Simulation summary

Compound  Space group  Case  Theory  Surface ionization potential [eV]
Ag2GaAlTe4 (silver gallium aluminum telluride)  I-4  (101)-oriented surface, top layer Te, then Ga, from the bulk band edges  r²SCAN+rVV10  5.28